DFT results

Calculations on HgNa2O2 [I4/mmm, No. 139] with PET-OMAD-S (machine-learned potential) yield a standard entropy at 298.15 K of 147.85 J/(mol K).

Calculations on Ag2Y [I4/mmm, No. 139] with PBEsol yield a standard entropy at 298.15 K of 128.67 J/(mol K).